HSE06 run on V2IrC, (11-20)-cut slab, film thickness ~7 Å, plane indexed on the ordered lattice finished: work function = 4.09 eV
HISS run on K2PtAs2(100) [#63], 9.5-Å-thick slab finished: work function = 3.12 eV
vdW-DF2 run on Pd5Ni [R32], (10-10) surface, 6.7 Å film finished: work function = 4.86 eV
r2SCAN run on CaLaPdAu(011) [#38], La-terminated, with Au beneath finished: work function = 2.36 eV
r2SCAN run on Cr3IrN [Pm-3m], (110) surface, ending in CrIrN over 2 Cr finished: work function = 4.45 eV
mTASK run on La8Ir3 [R-3], (0001) surface, 12.2 Å film finished: work function = 1.86 eV
r2SCAN run on Ni5B3(010) [#63], spin polarization neglected finished: work function = 5.06 eV
PBEsol run on VMo3Ga2C2(11-20) [#156], 4.5-Å-thick slab finished: work function = 4.10 eV
r2SCAN run on β-molybdenum monoboride(010), Mo-terminated, with B beneath finished: work function = 4.13 eV
r2SCAN run on Ir2ZnSi(103) [#123] finished: work function = 4.74 eV
r2SCAN run on Ta2NbRh(211) [#225] finished: work function = 3.88 eV
r2SCAN run on TmCr4Al8(110) [#139], terminated by half a plane of Cr, with 2 Al beneath finished: work function = 4.29 eV
r2SCAN run on δ-NiIn(100) [#221], terminated by half a plane of Ni, with In beneath finished: work function = 4.36 eV
r2SCAN run on HfTa5C4 [C2/m], (001) surface, ending in Ta over Ta and C finished: work function = 3.93 eV
r2SCAN run on PdAl2(111) [#225], Al-terminated, with Pd beneath finished: work function = 4.13 eV
r2SCAN run on VCr2Ga(010) [#40], terminated by half a plane of Ga, with VCr beneath finished: work function = 4.54 eV